At the revPBE level, RuPtCu2Al8 in C2 shows a unit cell volume of 378.2 Å³ and a number of atoms in the cell of 24. According to HSE06, Mn3FeB2C2 in Pm has a unit cell volume (Z = 1) of 73.23 Å³. At the r²SCAN level, Ta3Ru4Zn in Pmmm shows a unit cell volume (8 atoms) of 121.0 Å³ and a volume per atom of 15.13 Å³. At the r²SCAN level, CoCu4 in R-3m shows a unit cell volume (hexagonal axes, 15 atoms) of 170.6 Å³ and a volume per atom of 11.37 Å³. At the r²SCAN level, Ba3Ta4O12 in Im-3m shows a unit cell volume (38 atoms) of 529.3 Å³. At the PET-OMat-S (machine-learned potential) level, Ti2GaAl3 in Cmmm shows a unit cell volume of 190.6 Å³ and a number of formula units Z of 2. According to r²SCAN, Mn3RhAl4 in P4/mmm has a unit cell volume of 109.3 Å³ and a number of formula units Z of 1. According to PBEsol, SnSi3 in Pmma has a unit cell volume of 183.6 Å³ and a number of atoms in the cell of 8. At the PBE level, Ni2FeSn in Fm-3m shows a unit cell volume (16 atoms) of 217.1 Å³ and a volume per atom of 13.57 Å³. According to r2SCAN+rVV10, cesium platinide (Cs2Pt) in P63/mmc has a unit cell volume of 216.2 Å³, a number of formula units Z of 2 and a volume per atom of 36.04 Å³. According to rev-vdW-DF2, rock-salt hafnium nitride has a unit cell volume of 92.09 Å³, a number of atoms in the cell of 8 and a volume per atom of 11.51 Å³. At the PBEsol level, HfTiSi6O16 in C2 (remark: doubtful) shows a unit cell volume of 845.5 Å³ and a number of atoms in the cell of 48. According to r²SCAN, RaLa4Si3O13 in P63 has a unit cell volume (Z = 2) of 616.6 Å³ and a volume per atom of 14.68 Å³. According to r2SCAN+rVV10, Ba2HOCl in Cmme has a unit cell volume (20 atoms) of 486.8 Å³ and a volume per atom of 24.34 Å³. According to PBEsol, stannite-type copper cadmium tin selenide has a unit cell volume (16 atoms) of 385.3 Å³. At the PET-MAD-S 1.6 (machine-learned potential) level, ZnAlPS in R3m shows a unit cell volume (hexagonal axes) of 240.3 Å³ and a number of formula units Z of 3.